- SrNi2Si2N in I4/mmm, neutral Ni vacancy, 30-atom cell, from the pure elements: SevenNet-l3i5 (machine-learned potential) E_f 1.31 eV
- monoclinic LaLi3At6 in C2, V_At⁰ (site 3 of 3), pure-element reservoirs, 30-atom supercell: DFT (r2SCAN) E_f 3.51 eV
- cubic W3Nb in Fm-3m, Nb_W⁰ (next to 4 Nb and 4 W), 32-site supercell, μ_W at the W-rich limit: hybrid DFT (HSE06) (remark: doubtful: it includes the strain energy of another functional's geometry) E_f 0.20 eV
- Co3NiGe8 in C2, neutral Ge interstitial, 36-atom cell, from the pure elements: DFT (LDA) (remark: doubtful: it includes the strain energy of another functional's geometry) E_f 2.06 eV
- cubic Re7U4Si6 in Im-3m, Si_i⁰, pure-element reservoirs, 34-atom supercell: DFT (PBEsol) E_f 3.30 eV
- orthorhombic ordered Mg0.5Zn0.5O in Pmm2, V_Zn⁰ (site 1 of 3), pure-element reservoirs, 32-atom supercell: DFT (PBEsol) E_f 5.91 eV
- orthorhombic Mo2BC in Cmcm, V_Mo⁰, 4c position, (x, y, z) = (0, 0.32, 0.25), molybdenum-rich environment: DFT (r2SCAN) E_f 2.04 eV
- monoclinic ZrAsS in C2/m, V_S⁰, pure-element reservoirs, 30-atom supercell: DFT (PBEsol) E_f 3.20 eV
- Mg6In2N in Fm-3m, neutral In-on-N antisite, 72-atom cell, from the pure elements: DFT (PBEsol) (remark: doubtful) E_f 3.59 eV
- orthorhombic GaPdY in Pnma, V_Ga⁰, Ga-rich: DFT (r2SCAN) E_f 2.09 eV
- LaBi2O4I in P4/mmm, neutral I-on-Bi antisite, 32-atom cell, from the pure elements: vdW-DF (remark: doubtful: it includes the strain energy of another functional's geometry) E_f 3.42 eV
- monoclinic As2Te5 in C2/m, V_As⁰, 35-site supercell, μ_As at the As-rich limit: rVV10 E_f 0.80 eV